Compound  Symmetry  Theory  Result
ErIrSn  P-62m  r2SCAN meta-GGA  principal EFG component Vzz at the Sn site 4.61 ×10²¹ V/m²; electric field gradient asymmetry η at the tin nucleus 0.93
Y12Co5Te  Immm  r2SCAN meta-GGA  principal EFG component Vzz at the Te site 0.42 ×10²¹ V/m²; electric field gradient asymmetry η at the tellurium nucleus 0.25